With r2SCAN, we obtain for YMg2Ag in Cmcm a heat of formation of -0.22 eV atom⁻¹.
Calculations on beta-AgI with optB86b-vdW yield a heat of formation of -0.16 eV atom⁻¹. Measurements on it find a formation enthalpy of -14.9 kcal/mol, or -0.323 eV/atom (hexagonal).